Computed values

## Cd2SeTe [R3m]
GGA-PBE results
cell volume V (hexagonal axes): 1604 Å³
number of atoms in the cell: 48
volume per atom: 33.41 Å³

## NaGe2N3 [Cmc21]
PET-OMat-S (machine-learned potential) results
cell volume V: 302.0 Å³
number of atoms in the cell: 24

## RaSr(O2)2 [C2/m]
r²SCAN results
cell volume V: 203.2 Å³
number of formula units Z: 2

## Cs2LiMnCl6 [P42/mnm]
GGA-PBE results
cell volume V (20 atoms): 564.0 Å³
volume per atom: 28.20 Å³

## B8 aluminum phosphide
GGA-PBEsol results
cell volume V: 63.54 Å³
number of formula units Z: 2
volume per atom: 15.88 Å³

## Zr12ScAl5N6 [P-62m]
r²SCAN results
cell volume V (Z = 1): 400.7 Å³

## Ta4Cr [R-3m]
GGA-PBEsol results
cell volume V (hexagonal axes): 245.8 Å³
number of formula units Z: 3

## V4Cr [R-3m]
MACE-MPA-0 (machine-learned potential) results
cell volume V (hexagonal axes): 193.3 Å³
number of formula units Z: 3
volume per atom: 12.89 Å³

## Ni3(PO4)2·8H2O [C2/m]
r²SCAN+U+rVV10 results
cell volume V: 567.6 Å³
number of formula units Z: 2
volume per atom: 7.670 Å³

## CuV4O11 [Cm]
r²SCAN+U+rVV10 results
cell volume V (Z = 2): 360.3 Å³

## MgZn2Te3 [P3m1]
HSE results
cell volume V: 183.3 Å³
number of formula units Z: 1

## Mg6Ni2Sn [Immm]
r²SCAN results
cell volume V: 687.6 Å³
number of formula units Z: 4
volume per atom: 19.10 Å³

## Ba3Sr5Pb16 [Pm]
PET-MAD-S 1.6 (machine-learned potential) results
cell volume V: 850.3 Å³
number of formula units Z: 1

## NaScHfTiO6 [F-43m]
GGA-PBEsol results
cell volume V (40 atoms): 485.7 Å³

## CaCoAgGe2 [F222]
HSE results
remark: doubtful
cell volume V (Z = 4): 385.1 Å³

## Cs2KHF2 [I4/mmm]
r²SCAN+rVV10 results
cell volume V (Z = 2): 300.5 Å³
volume per atom: 25.04 Å³

## Ga2STe2 [R3m]
DFT-LDA results
cell volume V (hexagonal axes, 15 atoms): 348.1 Å³

## Cs3PdBr5 [P4/mbm]
r²SCAN+rVV10 results
cell volume V (18 atoms): 693.5 Å³

## DyRu2Pb2 [I4/mmm]
PET-OMat-S (machine-learned potential) results
cell volume V: 231.5 Å³
number of atoms in the cell: 10
volume per atom: 23.15 Å³

## CoPd7 [Fm-3m]
HSE results
cell volume V (Z = 4): 472.8 Å³
volume per atom: 14.78 Å³

## K-phase YSiO2N [C2/c]
r²SCAN results
cell volume V (Z = 24): 1559 Å³

## GdNi3ZnB [P6/mmm]
r²SCAN results
cell volume V: 154.2 Å³
number of formula units Z: 2
volume per atom: 12.85 Å³

## Y3AlO6 [R3]
GGA-PBE results
cell volume V (hexagonal axes): 386.6 Å³
number of formula units Z: 3
volume per atom: 12.89 Å³

## GaBiO4 [P3121]
r²SCAN+rVV10 results
cell volume V (Z = 3): 260.0 Å³